Computed values

crystal; symmetry; case; functional; result; observed
Br3 O1 W1; No. 71; -; r²SCAN; volume 27.0 Å³ per atom; -
YNi3Ga2; P6/mmm; -; r²SCAN; formation energy -0.56 eV per atom; -
Ir2WGa; Pmmn; no spin; r²SCAN; formation energy -0.18 eV per atom; -
Mg3 O4 Zn1; No. 123; -; vdW-DF-cx; calculated band gap 2.63 eV; -
Li2 Mg2 S3; No. 194; -; r²SCAN; "density 2.28 g/cm³; energy above competing phases 34 meV/atom; cohesive energy 3.78 eV/atom"; -
Hf2CO2; R-3m; compare: mixture; BEEF-vdW; "formation energy in BEEF-vdW -2.274 eV per atom; spread of the formation energy over BEEF-vdW's ensemble 0.206 eV per atom; spread of the energy above the mixture of its competing phases 51 meV per atom; share of the ensemble in which it lies below the mixture of its competing phases 0.0 %"; -
Al2 Ga1 N3; No. 139; -2.25% equibiaxial strain in (100); PBEsol; "shear modulus (Hill average) 220.1 GPa; Young's modulus (Hill average) 528.6 GPa; energy relative to the unstrained cell 18.66 meV/atom; mean in-plane stress, positive in tension -15.37 GPa; Poisson's ratio (Hill average) 0.201"; -
Ir1 Ru1; No. 166; in the RuNi lattice; PBEsol; lowest optical phonon at the zone centre (negative if imaginary) 161.4 cm⁻¹; -
Ag1 Bi1 Mg1; No. 216; -; LDA; lowest optical phonon at the zone centre (negative if imaginary) 124.0 cm⁻¹; -
LaPdIn4; Cmcm; -; r²SCAN; "density 8.08 g/cm³; energy above competing phases -17 meV/atom; cohesive energy 3.57 eV/atom; states at Fermi level 0.32 per eV per atom"; -
tetragonal TlInSe2(101); -; 5.2 Å thick; HSE06@PBE; calculated smallest direct gap 2.234 eV; TlInSe2 (TlSe type, I4/mcm): smallest direct gap = 1.36 eV (single crystal, forbidden direct transition, extrapolated to zero pressure, optical absorption)
As2 B3 Cu1 S2; No. 31; -; HSE06; calculated band gap 0.58 eV; -
Rb1 Sc4 Se5; No. 160; -; r2SCAN+rVV10; volume 22.8 Å³ per atom; -
zinc-blende CdSe; No. 216; +0.8% equibiaxial strain in (001); PBEsol; calculated band gap 0.43 eV; unstrained CdSe (sphalerite, F-43m): band gap = 1.7 eV (300 K, direct)
La2(SO4)3; C2/c; -; r²SCAN; static dielectric constant 8.6; -
AlSb; F-43m; no spin; r²SCAN; "density 4.19 g/cm³; cohesive energy 3.33 eV/atom"; "AlSb (cubic, F-43m): density = 4.26 g/cm³ (298 K); AlSb (zincblende, F-43m): cohesive energy = 3.3 eV per atom"